{"formula": "HgZnS2", "sg": "R3m", "xc": "PBEsol", "volume of the conventional unit cell (hexagonal axes, 12 atoms) [Å³]": 266.5}
{"formula": "Ti3Hf2C2N3", "sg": "Imm2, #44", "xc": "MACE-MPA-0 (machine-learned potential)", "unit cell volume (20 atoms) [Å³]": 214.8}
{"formula": "HgGaSSe", "sg": "P63mc", "xc": "BEEF-vdW", "unit cell volume [Å³]": 211.0, "number of formula units Z": 2}
{"formula": "Al2Se2ClBr", "sg": "Cm, #8", "xc": "PBEsol+D3(BJ)-ATM", "unit cell volume [Å³]": 310.1, "number of formula units Z": 2}